crystal; space group; method; result
zincblende SnGe; -; PET-OMAD-S (machine-learned potential); "unit-cell volume 228.2 Å³; number of formula units Z 4"
CaGeO3; P2_1/c; r2SCAN; unit-cell volume (40 atoms) 538.8 Å³
Ir2Nd; Fd-3m; MS-B86bl; "unit-cell volume (Z = 8) 432.4 Å³; volume per atom 18.02 Å³"
TiSb2O5; P2_1/m; HSE06; "unit-cell volume 318.1 Å³; number of formula units Z 2"
Ce2NiSi3; P-6m2; PBEsol; "unit-cell volume 110.9 Å³; number of formula units Z 1; volume per atom 18.49 Å³"
TlAsSe3; P2_1; r²SCAN+rVV10; "unit-cell volume 290.0 Å³; number of formula units Z 2"
In2Ti6O; C2/m; r2SCAN; "unit-cell volume 293.2 Å³; number of formula units Z 2"
α-cristobalite SiO2; P41212; PBEsol; unit-cell volume (Z = 4) 179.2 Å³
CrFeO4; P2/c; r²SCAN+U; unit-cell volume (Z = 2) 123.1 Å³
MnHgF6; R-3; r²SCAN+U; "unit-cell volume (hexagonal axes) 318.7 Å³; number of atoms in the cell 24; volume per atom 13.28 Å³"
AuBa2P; R3m; PBEsol; "unit-cell volume (hexagonal axes, Z = 3) 417.2 Å³; volume per atom 34.76 Å³"
tetragonal HfSrO3; -; PBE; "unit-cell volume (Z = 4) 279.7 Å³; volume per atom 13.99 Å³"
LiLaW2Se8; I-4; PET-OMat-S (machine-learned potential); "unit-cell volume 668.2 Å³; number of atoms in the cell 24"
WYB4; P6/mmm; r2SCAN; "unit-cell volume 60.21 Å³; number of formula units Z 1"
Co2La9N9; I4/mmm; r2SCAN; "unit-cell volume (Z = 2) 722.0 Å³; volume per atom 18.05 Å³"
EuMg2Sb2; P-3m1; r²SCAN+rVV10; "unit-cell volume 145.4 Å³; number of formula units Z 1"
Al2Cd2Se3Te2; P-3m1; PET-OMAD-S+D3(BJ) (machine-learned potential); "unit-cell volume 229.8 Å³; number of atoms in the cell 9"
V14Ta3S32; P3m1; r2SCAN; unit-cell volume (49 atoms) 912.4 Å³
SnSiGe2; R3m; PBE; "unit-cell volume (hexagonal axes) 310.0 Å³; number of atoms in the cell 12"
ZrNiRbF7; Cmcm; PBE+U; "unit-cell volume 604.0 Å³; number of formula units Z 4"
B1 MgSe; -; r2SCAN; "unit-cell volume (8 atoms) 163.9 Å³; volume per atom 20.48 Å³"
Sn3La6S2; I4/mmm; r2SCAN; "unit-cell volume 763.5 Å³; number of formula units Z 2"
MoSeS; P-3m1; r²SCAN+D3(BJ); "unit-cell volume 229.4 Å³; number of atoms in the cell 12"
Ca3Pd2Zn2As4; P-3m1; r2SCAN; "unit-cell volume 233.5 Å³; number of formula units Z 1"
ZrHfN2; C2/m; PET-OMat-S (machine-learned potential); "unit-cell volume 191.0 Å³; number of formula units Z 4"
Zn2CuNiPd2Ti2; P-4m2; vdW-DF3-opt1; "unit-cell volume 109.1 Å³; number of atoms in the cell 8"
CsCl-type AlRu; -; MACE-MPA-0 (machine-learned potential); "unit-cell volume 27.25 Å³; number of formula units Z 1"
Ti2TaC2; C2/c; r2SCAN; "unit-cell volume 249.2 Å³; number of formula units Z 4"
Sn2Li7; Cmmm; rev-vdW-DF2; "unit-cell volume 656.0 Å³; number of formula units Z 4; volume per atom 18.22 Å³"
SnBa; Cmcm; PBE; "unit-cell volume (Z = 4) 321.9 Å³; volume per atom 40.24 Å³"
HfTh3O8; Pm-3m; r²SCAN+rVV10; "unit-cell volume 162.7 Å³; number of formula units Z 1; volume per atom 13.56 Å³"
Pb2Cd2S3Te; Pm; HISS; "unit-cell volume (8 atoms) 240.4 Å³; volume per atom 30.05 Å³"